DFT results

1. tetragonal Hf$_{6}$IrPt$_{2}$ (I4/mmm, No. 139): r²SCAN D$_{calc}$ 16.02 g/cc, cohesive energy 7.06 eV per atom, density of states at the Fermi level 0.55 per eV per atom
2. rhombohedral RbSnF$_{3}$ (R$\bar{3}$, No. 148): r²SCAN+rVV10 ΔH$_{f}$ -2.71 eV per atom
3. cristobalite-like GeSe$_{2}$ (I$\bar{4}$2d, No. 122): PET-MAD-S 1.6 (machine-learned potential) volume 28.1 A^3/atom
4. trigonal InBP$_{2}$ (P3m1, No. 156): MACE-MPA-0 (machine-learned potential) C44 21.79 GPa, ν$_{H}$ 0.350, hardness (Vickers, empirical estimate) 3.540 GPa, polycrystalline P-wave velocity 4.886 km/s, polycrystalline transverse sound velocity 2.347 km/s, θ$_{D}$^el 298.1 K
5. C$_{2}$CoNaO$_{6}$ (R$\bar{3}$c): r²SCAN D$_{calc}$ 3.45 g/cc, decomposition energy (negative if stable) -25 meV per atom, cohesive energy 5.34 eV per atom
6. AlB2-type YB$_{2}$: GGA-PBE elastic shear modulus 153 GPa, tensile modulus 350 GPa
7. RuIr (P4/mmm), (110) surface, 9.6 Å film: LDA workfunction 5.33 eV
8. Ag3SbS4 (R3c): r²SCAN D$_{calc}$ 5.12 g/cc, decomposition energy (negative if stable) 31 meV per atom, cohesive energy 3.03 eV per atom
9. zinc-blende SiGe (F-43m), at 0.5 GPa: LDA volume 20.5 A^3/atom
10. Cu4O3 (I41/amd): r²SCAN+rVV10 D$_{calc}$ 6.13 g/cc, decomposition energy (negative if stable) 16 meV per atom, cohesive energy 4.24 eV per atom [experiment: density = 6.04 g/cm³ (paramelaconite, tetragonal)]
11. KSrCrF6 (P63): r²SCAN+U (remark: the magnetic order is undecided) total magnetic moment per atom 0.33 μ_B/atom
12. rhombohedral Sc$_{2}$PtAl$_{3}$ (R$\bar{3}$m, No. 166): r²SCAN D$_{calc}$ 5.87 g/cc, cohesive energy 4.96 eV per atom, density of states at the Fermi level 0.666 per eV per atom
13. tetragonal In$_{2}$GaF$_{5}$ (P4/mmm, No. 123): DD-r²SCANH with spin-orbit coupling calculated E$_{gap}$ 5.00 eV
14. cubic NaPF$_{6}$ (Fm$\bar{3}$m, No. 225), biaxially strained by +4.5% in the (001) plane: r²SCAN D$_{calc}$ 2.240 g/cc, mean NN distance 1.694 Å, minimum distance from F to its nearest neighbors 1.618 Å, longest F bond length in the first coordination shell 1.621 Å, out-of-plane strain ε$_{⊥}$ for the (001) orientation -0.613 % [experiment: unstrained NaPF6 (Fm-3m): density = 2.369 g/cm³ (298 K)]
15. ZnO (F-43m), at 3 GPa: PET-OMAD-S (machine-learned potential) bulk elastic modulus 156 GPa [experiment: ZnO (wurtzite, P63mc) at ambient pressure: bulk modulus = 142.4 GPa]
16. cubic La$_{6}$MgInC$_{2}$ (Fm$\bar{3}$m, No. 225): r²SCAN+rVV10 ΔH$_{f}$ -0.28 eV per atom